DFT results

Crystal, Space group, Method, Result
Ag2HgPbSe4, Pmn2_1, SevenNet-0 (machine-learned potential), unit cell volume (16 atoms) 482.3 Å³; volume per atom 30.15 Å³
ZrMoO5, C2/c, r2SCAN, unit cell volume (28 atoms) 461.7 Å³; volume per atom 16.49 Å³
PbCrO3, R3c, r2SCAN+U+rVV10, unit cell volume (hexagonal axes) 342.6 Å³; number of formula units Z 6
Cd2Hg2ZnSe5, Cm, Stillinger-Weber (force field), unit cell volume 536.1 Å³; number of atoms in the cell 20; volume per atom 26.81 Å³
Mg3Ir2In2, R-3m, r2SCAN, unit cell volume (hexagonal axes) 392.9 Å³; number of formula units Z 3
FeSi2, Cmce, r2SCAN+rVV10, unit cell volume 583.6 Å³; number of formula units Z 16; volume per atom 12.16 Å³
Ni9Pt2Sb, P-3m1, r2SCAN, unit cell volume 145.6 Å³; number of formula units Z 1
NbSbO4, P-1, r2SCAN, unit cell volume 334.6 Å³; number of atoms in the cell 24; volume per atom 13.94 Å³
ordered Na0.6K0.4F, R-3m, revPBE+D3(BJ), "unit cell volume (hexagonal axes, 30 atoms) 459.6 Å³"
Ta2W2O11, R-3m, PBE+D3(BJ), unit cell volume (hexagonal axes) 712.0 Å³; number of formula units Z 3
C2H8FN4O4P, Cc, HSE06+D3, unit cell volume (80 atoms) 737.2 Å³
YRh2Zn3, Pma2, PBEsol, unit cell volume 195.4 Å³; number of atoms in the cell 12; volume per atom 16.28 Å³